compound  space group  functional  result
B3AlPSb3  R3m, no. 160  DFT-HSE06  unit-cell volume (hexagonal axes, 24 atoms) 447.2 Å³
PbSn2ZnSe2S2  P1, no. 1  PET-OMat-S (machine-learned potential)  unit-cell volume (8 atoms) 222.2 Å³; volume per atom 27.77 Å³